First-principles data

gallium aluminum oxide (Ga$_3$AlO$_6$) [R$\bar{3}$] by r²SCAN → maximum phonon frequency 759 cm-1, frequency of the highest longitudinal optical (LO) mode at the Γ point 759 cm-1, DOS-weighted average phonon frequency ω$_{av}$ 414 cm-1, Debye temperature from the first moment of the phonon density of states 794 K, width of the largest phonon bandgap 0 cm-1, ZPE 77.0 meV per atom
calcium chromium oxide (Ca$_2$Cr$_3$O$_8$) [P$\bar{1}$] by r2SCAN+U → maximum phonon frequency 741 cm-1, frequency of the highest longitudinal optical (LO) mode at the Γ point 729 cm-1, DOS-weighted average phonon frequency ω$_{av}$ 387 cm-1, Debye temperature from the first moment of the phonon density of states 742 K, width of the largest phonon bandgap 7 cm-1, ZPE 71.9 meV per atom
Sr2CuFeO3S [P4/nmm] by r²SCAN → maximum phonon frequency 669 cm-1, frequency of the highest longitudinal optical (LO) mode at the Γ point 668 cm-1, DOS-weighted average phonon frequency ω$_{av}$ 246 cm-1, Debye temperature from the first moment of the phonon density of states 472 K, width of the largest phonon bandgap 20 cm-1, ZPE 45.7 meV per atom
ScTaO4 [P21/c] by r²SCAN → maximum phonon frequency 865 cm-1, DOS-weighted average phonon frequency ω$_{av}$ 371 cm-1, Debye temperature from the first moment of the phonon density of states 712 K, width of the largest phonon bandgap 22 cm-1, ZPE 69.0 meV per atom, specific heat at constant volume at 298 K 0.389 J/(g K)
Ba$_7$Bi(BO$_3$)$_6$ [R$\bar{3}$] by r²SCAN (remark: may be too low, without LO-TO splitting) → maximum phonon frequency 1327 cm-1
Al$_2$Te$_2$Se [Imm2] by r2SCAN+rVV10 → maximum phonon frequency 418 cm-1, frequency of the highest longitudinal optical (LO) mode at the Γ point 413 cm-1, DOS-weighted average phonon frequency ω$_{av}$ 184 cm-1, Debye temperature from the first moment of the phonon density of states 353 K, width of the largest phonon bandgap 80 cm-1, ZPE 34.2 meV per atom
Heusler Ni$_2$HfGa by r²SCAN → maximum phonon frequency 209 cm-1, DOS-weighted average phonon frequency ω$_{av}$ 145 cm-1, Debye temperature from the first moment of the phonon density of states 277 K, width of the largest phonon bandgap 0 cm-1, ZPE 26.9 meV per atom, specific heat at constant volume at 298 K 0.261 J/(g K)
CaBi2HfO6 [R3] by r²SCAN → maximum phonon frequency 660 cm-1, frequency of the highest longitudinal optical (LO) mode at the Γ point 660 cm-1, DOS-weighted average phonon frequency ω$_{av}$ 283 cm-1, Debye temperature from the first moment of the phonon density of states 543 K, width of the largest phonon bandgap 45 cm-1, ZPE 52.7 meV per atom
Cu$_2$Ga$_2$Se$_3$S [C2] by r²SCAN → maximum phonon frequency 349 cm-1, frequency of the highest longitudinal optical (LO) mode at the Γ point 349 cm-1, DOS-weighted average phonon frequency ω$_{av}$ 170 cm-1, Debye temperature from the first moment of the phonon density of states 327 K, width of the largest phonon bandgap 28 cm-1, ZPE 31.7 meV per atom
tolbachite (cupric chloride) [C2/m] by r2SCAN+rVV10 → maximum phonon frequency 326 cm-1, DOS-weighted average phonon frequency ω$_{av}$ 177 cm-1, Debye temperature from the first moment of the phonon density of states 340 K, width of the largest phonon bandgap 38 cm-1, ZPE 32.9 meV per atom, specific heat at constant volume at 298 K 0.516 J/(g K)
strontium aluminum titanium oxide (Sr$_3$Al$_2$TiO$_9$) [P$\bar{3}$m1] by r²SCAN (remark: may be too low, without LO-TO splitting) → maximum phonon frequency 773 cm-1
BiMgO(PO$_4$) [P2$_1$/c] by r²SCAN → maximum phonon frequency 1130 cm-1, frequency of the highest longitudinal optical (LO) mode at the Γ point 1130 cm-1, DOS-weighted average phonon frequency ω$_{av}$ 435 cm-1, Debye temperature from the first moment of the phonon density of states 834 K, width of the largest phonon bandgap 329 cm-1, ZPE 80.9 meV per atom